{"formula": "molybdenum monoarsenide (MoAs)", "sg": "I41md", "xc": "DFT-HSE06", "elastic tensor component C33 [GPa]": 289.9, "elastic tensor component C44 [GPa]": 95.07, "Hill-averaged Poisson ratio": 0.289, "vL (polycrystal) [km/s]": 6.278, "polycrystalline transverse sound velocity [km/s]": 3.422, "θD from the mean sound velocity [K]": 452.6}
{"formula": "ScZrRhZn intermetallic", "sg": "P4mm", "xc": "DFT-r2SCAN", "elastic constant C11 [GPa]": 143, "elastic constant C12 [GPa]": 115, "elastic constant C13 [GPa]": 101, "elastic constant C33 [GPa]": 154, "elastic constant C44 [GPa]": 54.4, "elastic constant C66 [GPa]": 73.8}
{"formula": "cesium manganese selenide (CsMnSe2)", "sg": "I-4m2", "xc": "DFT-PBEsol", "lowest optical-branch frequency at the BZ center (negative for an imaginary mode) [cm^-1]": 66.35}
{"formula": "CsTeSe3", "sg": "P21/c", "case": "chlorine replacing selenium, 4e site, x = 0.35, y = 0.01, z = 0.71, in the growth limit that most favours the defect", "xc": "r2SCAN+rVV10 with HSE06 band edges", "remark": "further charges may be stable", "formation energy (charge +1, Fermi level at VBM) [eV]": 0.89, "formation energy (charge -1, Fermi level at VBM) [eV]": 1.49}
{"formula": "β-brass (ZnCu)", "sg": "Pm-3m", "xc": "DFT-r2SCAN", "mean on-site force constant Φii of Cu [N/m]": 88, "mean on-site force constant Φii of Zn [N/m]": 104}
{"formula": "NiAl4 intermetallic", "sg": "I4/m", "case": "+2.4% (001) biaxial strain", "xc": "DFT-HSE06", "theoretical electronic band gap [eV]": 0.00}
{"formula": "barium copper palladium fluoride (BaCuPdF6)", "sg": "C2", "xc": "DFT-r2SCAN", "minimum copper–fluorine bond distance d_min [Å]": 1.92, "minimum palladium–fluorine bond distance d_min [Å]": 2.14, "minimum barium–fluorine bond distance d_min [Å]": 2.58}
{"formula": "CeBr2F", "sg": "R3m", "xc": "r2SCAN+rVV10", "minimum cerium–fluorine bond distance d_min [Å]": 2.40, "minimum cerium–bromine bond distance d_min [Å]": 3.10}
{"formula": "copper indium sulfide (Cu2InS3)", "sg": "Fdd2", "xc": "DFT-r2SCAN", "band center ε_3p − EF of occupied S states [eV]": -3.64}
{"formula": "La6IrZn5", "sg": "Cmmm", "xc": "DFT-r2SCAN", "spectral reflectance R(λ) at 450 nm [%]": 59, "spectral reflectance R(λ) at 550 nm [%]": 61, "spectral reflectance R(λ) at 633 nm [%]": 58, "spectral reflectance R(λ) at 650 nm [%]": 58}
{"formula": "Cs2Ir2PtGe3", "sg": "Cmcm", "xc": "DFT-PBEsol", "formation energy per atom [eV per atom]": -0.27}
{"formula": "potassium platinum germanide (KPt4Ge4)", "sg": "I422", "xc": "DFT-r2SCAN", "resistivity × MFP, worst axis [×10⁻¹⁶ Ω m²]": 39.5}
{"formula": "magnesium gallium molybdenum oxide (MgGaMoO4)", "sg": "Imma", "xc": "r2SCAN+U shifted to the HSE06 gap", "refractive index n (λ → ∞)": 2.07, "optical dielectric constant": 4.28, "589 nm refractive index": 2.13, "Δn (long-wavelength limit)": 0.106, "birefringence at 589 nm": 0.131, "Abbe value": 20}
{"formula": "MoSn2 intermetallic", "sg": "P6222", "case": "neutral molybdenum vacancy defect, 3c position, (x, y, z) = (0.5, 0, 0), molybdenum-rich environment", "xc": "DFT-r2SCAN", "defect formation enthalpy ΔHf [eV]": 0.82}
{"formula": "thallium americium iodide (TlAm2I6)", "sg": "P-31m", "xc": "r2SCAN+rVV10", "net magnetization [μB/atom]": 1.44}
{"formula": "CaMg2La", "sg": "Fm-3m", "xc": "DFT-r2SCAN", "bulk modulus K [GPa]": 31}
{"formula": "manganese tantalum telluride (MnTa3Te8)", "sg": "R3m", "xc": "r2SCAN+rVV10", "electric field gradient (EFG) Vzz at manganese nuclei [×10²¹ V/m²]": 0.45, "ηQ(Mn)": 0.66, "magnitude of e²qQ/h at the Mn site [MHz]": 3.57, "highest NQR transition frequency for Mn [MHz]": 0.999}
{"formula": "La5RhGa2 intermetallic", "sg": "Pbam", "xc": "DFT-r2SCAN", "average net Bader charge per La atom [e]": 1.08, "average net Bader charge per Rh atom [e]": -1.97, "average net Bader charge per Ga atom [e]": -1.72}
{"formula": "CdHg2MnS4", "sg": "Cm", "xc": "DFT-HSE06", "remark": "not the ground state", "net magnetization [μB/atom]": 0.62}
{"formula": "Sc4SSe3Te2", "sg": "R3m", "xc": "HSE06+D3(BJ)", "theoretical minimum direct band gap [eV]": 1.906, "harmonic mean of the directional hole effective masses [m_0]": 0.432}
{"formula": "orthorhombic lanthanum scandate", "sg": "Pnma", "xc": "DFT-r2SCAN", "net magnetization [μB/atom]": 0.00}
{"formula": "strontium bismuth oxide (SrBi2O4)", "sg": "C2/m", "case": "-0.75% (100) biaxial strain", "xc": "rVV10", "lowest optical-branch frequency at the BZ center (negative for an imaginary mode) [cm^-1]": 37.27}
{"formula": "SrPdAg4 intermetallic", "sg": "P-6m2", "case": "-2% (10-10) biaxial strain", "xc": "PET-OMAD-S (machine-learned potential)", "lowest optical-branch frequency at the BZ center (negative for an imaginary mode) [cm^-1]": 51.97}
{"formula": "monoclinic hafnium oxide", "case": "zirconium hopping between interstitial positions, q=+4", "xc": "DFT-HSE06", "remark": "this method missed its lab check", "migration energy along the [1 0 0] direction [eV]": 2.29}
{"formula": "Mn2VO5H", "sg": "Pnma", "xc": "r2SCAN+U", "b-axis hole effective mass [m_0]": 4.3, "effective mass of holes in the c direction [m_0]": 44, "m*h,a [m_0]": 47}
{"formula": "strontium bismuth selenide (SrBi2Se4)", "sg": "R-3m", "xc": "r2SCAN+rVV10", "VB1–VB2 splitting [eV]": 0.81}
{"formula": "Ga3Hg2Cu3Ge4Te16", "sg": "P-4", "xc": "AMSET without the carriers' screening of phonons (r2SCAN's bands fitted to HSE06's, with spin-orbit coupling)", "n-type carrier mobility at 600 K computed with AMSET [cm² V⁻¹ s⁻¹]": 26, "AMSET power factor at 600 K and optimal electron doping [μW/(cm K²)]": 12.4, "S (AMSET, ne = 10¹⁹ cm⁻³, T = 600 K) [μV K⁻¹]": -389, "maximum n-type thermoelectric figure of merit at 600 K for an assumed κL": 0.56, "electron mobility μe at 600 K along the second-highest-mobility axis (AMSET) [cm² V⁻¹ s⁻¹]": 35, "polar optical phonon scattering rate of electrons in the pure crystal at 600 K [per ps]": 79.6}
{"formula": "lanthanum yttrium scandium oxide (La3YSc4O12)", "sg": "Pm", "xc": "DFT-r2SCAN", "La 5d orbital occupancy per atom": 1.2, "occupied La 5d band center relative to the valence band maximum [eV]": -2.09, "La 4f orbital occupancy per atom": 0.2, "occupied La 4f band center relative to the valence band maximum [eV]": -1.19, "Y 4d orbital occupancy per atom": 1.1, "occupied Y 4d band center relative to the valence band maximum [eV]": -2.08}
{"formula": "scandium gallium nitride (Sc3GaN4)", "sg": "I4/mmm", "case": "at 5 GPa", "xc": "DFT-r2SCAN", "lowest optical-branch frequency at the BZ center (negative for an imaginary mode) [cm^-1]": 93.83}
{"formula": "Y3Zn2In2 intermetallic", "sg": "C2/m", "xc": "DFT-r2SCAN", "unscreened free-carrier plasma energy ħω_p [eV]": 3.12, "minimum principal-axis bare plasma energy ħω_p,min [eV]": 2.33, "lowest plasmon energy [eV]": 12.60, "localised surface plasmon Q factor (−ε1/ε2) for 633 nm light": 0.42, "solar absorptance αs (opaque) [%]": 44, "visible transmittance T_vis at a film thickness of 10 nm [%]": 45}
{"formula": "a-HfO2-TiO2 (48 mol% TiO2, balance HfO2)", "xc": "DFT-r2SCAN", "remark": "a learned potential made the glass", "zero-frequency dielectric constant": 25.956}
{"formula": "MnFePd2", "sg": "I4/mmm", "case": "on the lattice of TiFePd2", "xc": "DFT-PBEsol", "vL (polycrystal) [km/s]": 4.966, "polycrystalline transverse sound velocity [km/s]": 2.509, "θD from the mean sound velocity [K]": 348.6}